DFT results

Q: What does r²SCAN+rVV10 give for Fm-3m NbN(100) on Fm-3m Cs2ZrCl6(100)?
A: The minimum distance across the interface d_min is 2.71 Å and the interfacial dipole is 0.656 eV.

Q: What does r²SCAN+rVV10 give for Y₃TaO₇(110) (C222₁) covered by RuO₂(110) (P4₂/mnm)?
A: The minimum distance across the interface d_min is 1.88 Å and the interfacial dipole is 0.31 eV.

Q: What does r²SCAN+rVV10 give for Pm-3m YMg(111) on Aea2 Si2CN4(100)?
A: The minimum distance across the interface d_min is 2.17 Å and the interfacial dipole is -1.31 eV.

Q: What does r²SCAN+rVV10 give for Mg₂Ge(111) (Fm3̄m) covered by ThTe(110) (Pm3̄m)?
A: The minimum distance across the interface d_min is 2.76 Å and the interfacial dipole is -0.288 eV.

Q: What does r²SCAN+rVV10 give for La₂Hf₂O₇(110) (Fd3̄m) covered by YRh₂(110) (Fd3̄m)?
A: The minimum distance across the interface d_min is 2.16 Å and the interfacial dipole is 1.18 eV.

Q: What does r²SCAN+rVV10 give for AlAs(100) (F4̄3m) covered by MgSiAs₂(001) (I4̄2d), fit 2?
A: The closest atomic contact across the interface is 2.36 Å.

Task: estimate the r²SCAN+rVV10 result for I4/mcm Fe2B(101) on Pna21 ZnGeN2(100).
Answer: minimum distance across the interface d_min 1.94 Å and interfacial dipole -0.529 eV

Q: What does r²SCAN+rVV10 give for SiO₂(001) (P4₁2₁2) covered by LaTe(100) (Fm3̄m)?
A: The minimum distance across the interface d_min is 2.20 Å.

Task: estimate the r²SCAN+rVV10 result for HgCdTe₂(001) (P4̄m2) [zincblende (100)] covered by TbAs(100) (Fm3̄m).
Answer: minimum distance across the interface d_min 2.72 Å and interfacial dipole -0.49 eV

Task: estimate the r²SCAN+rVV10 result for PbS(111) (Fm3̄m) covered by Ti₅Al₂C₃(0001) (R3̄m).
Answer: minimum distance across the interface d_min 2.43 Å and interfacial dipole 1.43 eV

Q: What does r²SCAN+rVV10 give for BN(110) (F4̄3m) covered by Ru(101̄1) (P6₃/mmc)?
A: The minimum distance across the interface d_min is 2.03 Å and the interfacial dipole is -0.23 eV.

Task: estimate the r²SCAN+rVV10 result for P-43m Cu3TaTe4(100) on F-43m AlP(100).
Answer: minimum distance across the interface d_min 2.24 Å